Simulation summary

crystal & method & remark & result \\
\hline
amorphous Zr61Al23Hf16 oxide & r2SCAN with HSE06's shift & a learned potential made the glass & theoretical Tauc optical gap 5.208 eV; RI at 633 nm 2.086 \\
non-crystalline Si22As8Te70 & r2SCAN with HSE06's shift & a learned potential made the glass; this method failed a lab check: Tauc gap, between like materials & theoretical Tauc optical gap 0.825 eV \\
non-crystalline 47.1Al2O3-35.3SiO2-17.6ZrO2 (mol%) & r2SCAN with HSE06's shift & a learned potential made the glass & theoretical Tauc optical gap 5.698 eV; RI at 633 nm 1.683 \\
amorphous Ge37Sb29Se26S8 & r2SCAN with HSE06's shift & a learned potential made the glass; this method failed a lab check: Tauc gap, between like materials & theoretical Tauc optical gap 0.512 eV \\
non-crystalline 66SnO2-29ZnO-5SiO2 (mol%) & r2SCAN with HSE06's shift & a learned potential made the glass & theoretical Tauc optical gap 2.307 eV; RI at 633 nm 2.037 \\
non-crystalline 68.4TiO2-31.6Ga2O3 (mol%) & r2SCAN with HSE06's shift & a learned potential made the glass & theoretical Tauc optical gap 4.238 eV; RI at 633 nm 2.153 \\
non-crystalline 67TiO2-23HfO2-10SiO2 (mol%) & r2SCAN with HSE06's shift & a learned potential made the glass & theoretical Tauc optical gap 4.142 eV; RI at 633 nm 2.258 \\
non-crystalline Al0.37Si0.34Zr0.15B0.14O1.004N0.494 & r2SCAN with HSE06's shift & a learned potential made the glass & theoretical Tauc optical gap 4.27 eV; RI at 633 nm 1.832 \\
amorphous Hf70Al23Si7 oxide & r2SCAN with HSE06's shift & a learned potential made the glass & theoretical Tauc optical gap 5.611 eV; RI at 633 nm 1.973 \\
non-crystalline As20Sb11Te69 & r2SCAN with HSE06's shift & a learned potential made the glass; this method failed a lab check: Tauc gap, between like materials & theoretical Tauc optical gap 0.589 eV \\
non-crystalline Sb58Se27S15 & r2SCAN with HSE06's shift & a learned potential made the glass; this method failed a lab check: Tauc gap, between like materials & theoretical Tauc optical gap 0.633 eV \\
non-crystalline Ge28Te56Se16 & r2SCAN with HSE06's shift & a learned potential made the glass; this method failed a lab check: Tauc gap, between like materials & theoretical Tauc optical gap 0.734 eV \\
non-crystalline Ge10Te90 & r2SCAN with HSE06's shift & a learned potential made the glass; this method failed a lab check: Tauc gap, between like materials & theoretical Tauc optical gap 0.588 eV \\
non-crystalline 56.2Nb2O5-21.9GeO2-21.9ZrO2 (mol%) & r2SCAN with HSE06's shift & a learned potential made the glass & theoretical Tauc optical gap 4.156 eV; RI at 633 nm 2.126 \\
non-crystalline Si0.74B0.26O0.803N0.712 & r2SCAN with HSE06's shift & a learned potential made the glass & theoretical Tauc optical gap 5.505 eV; RI at 633 nm 1.698 \\
amorphous Sb23Si6Te60S11 & r2SCAN with HSE06's shift & a learned potential made the glass; this method failed a lab check: Tauc gap, between like materials & theoretical Tauc optical gap 0.850 eV \\
non-crystalline Si0.59Ca0.18Mg0.15B0.08O0.531N0.733 & r2SCAN with HSE06's shift & a learned potential made the glass & theoretical Tauc optical gap 4.793 eV; RI at 633 nm 1.836 \\
non-crystalline 61.4SnO2-13.6Al2O3-25ZnO (mol%) & r2SCAN with HSE06's shift & a learned potential made the glass & theoretical Tauc optical gap 2.694 eV; RI at 633 nm 1.982 \\
non-crystalline 67SiO2-24.9CaO-8.1B2O3 (mol%) & r2SCAN with HSE06's shift & a learned potential made the glass & theoretical Tauc optical gap 6.795 eV; RI at 633 nm 1.543 \\
amorphous Ge43Te33Se24 & r2SCAN with HSE06's shift & a learned potential made the glass; this method failed a lab check: Tauc gap, between like materials & theoretical Tauc optical gap 0.508 eV \\
non-crystalline 51.5Ta2O5-48.5ZrO2 (mol%) & r2SCAN with HSE06's shift & a learned potential made the glass & theoretical Tauc optical gap 4.803 eV; RI at 633 nm 2.157 \\
non-crystalline 29.9Ta2O5-49.4TiO2-20.8GeO2 (mol%) & r2SCAN with HSE06's shift & a learned potential made the glass & theoretical Tauc optical gap 4.291 eV; RI at 633 nm 2.140 \\
non-crystalline Si0.81Al0.19O0.762N0.762 & r2SCAN with HSE06's shift & a learned potential made the glass & theoretical Tauc optical gap 5.270 eV; RI at 633 nm 1.775 \\
non-crystalline Sb23Ge14Se63 & r2SCAN with HSE06's shift & a learned potential made the glass; this method failed a lab check: Tauc gap, between like materials & theoretical Tauc optical gap 1.64 eV \\